Crystal  Symmetry  Theory  Remark  Result  experiment
Ir1 Mg2 Sn2  #12  r²SCAN  elastically unstable  density 7.36 g/cm³  -
a-(Al2O3)0.773(GeO2)0.182(La2O3)0.045  -  r2SCAN+rVV10  a learned potential made the glass  density 3.597 g/cm³; Young's modulus 134.685 GPa; mean coordination of the cations 4.683; mean bond length 1.862 Å; formation energy -3.083 eV/atom  -
mercury oxide  #221  r²SCAN  -  density 13.60 g/cm³; energy above competing phases 487 meV/atom; cohesive energy 1.57 eV/atom; states at Fermi level 0.27 per eV per atom  HgO (Pnma): cohesive energy 401.32 kJ/mol (298 K); HgO (montroydite, Pnma): density 11.2 g/cm³ (synthetic)
orthorhombic potassium calcium trichloride  -  r2SCAN+rVV10  -  density 2.21 g/cm³; energy above competing phases -6 meV/atom; cohesive energy 4.04 eV/atom  density 2.155 g/cm³ (chlorocalcite, X-ray cell)
Ag1 Ba1 Ca1 Cu1  #38  r²SCAN  -  density 4.836 g/cm³; mean distance to the nearest neighbour 2.943 Å; lattice constant a 4.568 Å; lattice constant b 4.466 Å; lattice constant c 11.74 Å; mean distance from the Cu site to its 9 nearest neighbours 3.175 Å  -
a-(SnO2)0.58(MgO)0.3(ZnO)0.12  -  r2SCAN+rVV10  a learned potential made the glass  density 5.681 g/cm³; Young's modulus 123 GPa; mean coordination of the cations 5.39; mean bond length 2.048 Å; formation energy -2.02 eV/atom  -
Ag3 Cu1 Ga8 V2 Zr2  #42  r²SCAN  -  density 7.715 g/cm³; mean distance to the nearest neighbour 2.715 Å; lattice constant a 7.678 Å; lattice constant b 7.709 Å; lattice constant c 17.88 Å; mean distance from Cu to its 12 nearest neighbours 2.822 Å  -
Ge1 Pd3 Sr4  #25  r²SCAN  -  density 5.43 g/cm³; energy above competing phases 43 meV/atom; cohesive energy 3.54 eV/atom; states at Fermi level 0.47 per eV per atom  -
KSr5Ti4V2N12  P4mm  r²SCAN  -  density 4.54 g/cm³; energy above competing phases 32 meV/atom; cohesive energy 5.40 eV/atom; states at Fermi level 0.07 per eV per atom  -
a-Ga19S81  -  r2SCAN+rVV10  a learned potential made the glass  density 2.600 g/cm³; Young's modulus 18.836 GPa; mean coordination 2.502; mean bond length 2.205 Å; formation energy -0.223 eV/atom  -
Al1 B1 Cu2 Se4  #82  r2SCAN+rVV10  -  density 5.26 g/cm³; energy above competing phases 31 meV/atom; cohesive energy 4.08 eV/atom  -
BaAg2AsTe4  I222  r2SCAN+rVV10  -  density 6.08 g/cm³  -
a-(Ga2O3)0.201(ZnO)0.39(SnO2)0.312(In2O3)0.097  -  r2SCAN+rVV10  a learned potential made the glass  density 5.978 g/cm³; Young's modulus 114.156 GPa; mean coordination of the cations 4.988; mean bond length 2.011 Å; formation energy -1.790 eV/atom  -
Hf1 Na1 O4 Sc1  #26  r²SCAN  -  density 6.11 g/cm³; energy above competing phases 10 meV/atom; cohesive energy 6.66 eV/atom  -
foordite (tin niobate)  -  r2SCAN+rVV10  -  density 5.74 g/cm³; energy above competing phases -34 meV/atom; cohesive energy 6.40 eV/atom  -
a-(HfO2)0.901(Lu2O3)0.099  -  r2SCAN+rVV10  a learned potential made the glass  density 9.56 g/cm³  -
amorphous Si63Ca37 oxynitride with 40% N  -  r2SCAN+rVV10  a learned potential made the glass  density 2.841 g/cm³; Young's modulus 102.487 GPa; mean coordination of the cations 4.721; mean bond length 2.034 Å; formation energy -2.368 eV/atom  -
silicon strontium aluminum oxynitride glass (Sr/(Si+Sr+Al) = 0.38, Al/(Si+Sr+Al) = 0.07, N/(N+O) = 0.48)  -  r2SCAN+rVV10  a learned potential made the glass  density 3.572 g/cm³; Young's modulus 91.110 GPa; mean coordination of the cations 4.936; mean bond length 2.172 Å; formation energy -2.223 eV/atom  -
SrAg2Zn5  Immm  r²SCAN  -  density 6.81 g/cm³  -
Pb1 Pt1 Se3  #63  r2SCAN+rVV10  -  density 9.21 g/cm³; energy above competing phases 129 meV/atom; cohesive energy 3.87 eV/atom; states at Fermi level 0.31 per eV per atom  -
Li1 Na1 Te1  #62  r2SCAN+rVV10  -  density 3.62 g/cm³; energy above competing phases -25 meV/atom; cohesive energy 2.92 eV/atom  -
As4 Ga1 In1 Mn3  #160  r2SCAN+rVV10  -  density 6.02 g/cm³; energy above competing phases 120 meV/atom; cohesive energy 3.44 eV/atom; states at Fermi level 0.29 per eV per atom  -
K3ClI2  P-3m1  HSE06  -  density 2.764 g/cm³; mean distance to the nearest neighbour 3.403 Å; lattice constant a 4.851 Å; lattice constant c 11.99 Å; mean distance from the K site to its 6 nearest neighbours 3.444 Å  -
potassium nonachlorodimolybdate(III)  #176  r2SCAN+U+rVV10  elastically unstable  density 2.81 g/cm³  -